Computed values

Q: What does r2SCAN give for Tl replacing Pb (TlPb) in rhombohedral double perovskite lead scandium tantalum oxide?
A: The room-temperature spectral width of the acceptor emission is 0.60 eV and the defect electron-phonon coupling strength (Huang-Rhys S) is 24.0.